Computed values

ZrSi2(010) (Cmcm) deposited on NaCl(100) (Fm-3m) | r2SCAN+rVV10 | minimum interfacial distance 2.80 Å
C(0001) (P6_3/mmc) deposited on CdF2(111) (Fm-3m) | r2SCAN+rVV10 | minimum interfacial distance 3.01 Å | interfacial dipole energy -0.460 eV